Computed values

NdPt₃ (space group #221) was studied in LDA (remark: 4f moments left out), where its total spin moment equals 0.00 μB/formula unit.
Within PBE, MnNiAg₂ (space group #123) (remark: another spin order may be lower) is found to have a total spin moment of 4.38 μB/formula unit.
Within r²SCAN, BeSi₄O₉ (space group #77) is found to have a total spin moment of 0.00 μB/formula unit.
Within r²SCAN+rVV10, Mn5SSe3Te (space group R3m) (remark: not the ground state) is found to have a total spin moment of 24.99 μB/formula unit.
LaThN₂ (space group #166) was studied in optB86b-vdW, where its total spin moment equals 0.00 μB/formula unit.
Within r²SCAN+U, Na₂Cu₇O₂(SeO₃)₄Cl₄ (space group #2) is found to have a total spin moment of 3.00 μB/formula unit.
Within r²SCAN+U, Rb₂CrO₃ (space group #12) is found to have a total spin moment of 0.00 μB/formula unit.
KSbF₆ (space group #148) was studied in r²SCAN, where its total spin moment equals 0.00 μB/formula unit.
PbNi₂O₃ (space group #65) was studied in LDA, where its total spin moment equals 0.49 μB/formula unit.
Within r²SCAN, Cs2NiF5 (space group P4/mmm) is found to have a total spin moment of 0.00 μB/formula unit.
FeNiO₂ (space group #227) was studied in PBEsol (remark: not the ground state), where its total spin moment equals 5.98 μB/formula unit.
Pt2CoAl4 (space group P4/mmm) was studied in WC (remark: another spin order may be lower), where its total spin moment equals 1.14 μB/formula unit.